formula & symmetry & functional & net moment without 4f moments [μB per formula unit] \\
\hline
Er3Ni13B2 & P6/mmm & DFT (r2SCAN) & 0.00 \\
rhombohedral IrNd6O12 & R-3 & DFT (r2SCAN) & 0.00 \\